First-principles data

According to GFN1-xTB (tight binding), TiO (P63/mmc) has a cell volume V (Z = 2) of 42.13 Å³.

At the PBE+U level, Ca2FeNi3O8 (Pc) shows a cell volume V of 331.0 Å³ and a number of formula units Z of 2.

According to DFT-r2SCAN, GePd2Sc2 (C2/c) has a cell volume V of 352.8 Å³ and a number of atoms in the cell of 20.

According to DFT-r2SCAN, Br6K2Ru (C2/m) has a cell volume V (Z = 2) of 556.8 Å³ and a volume per atom of 30.93 Å³.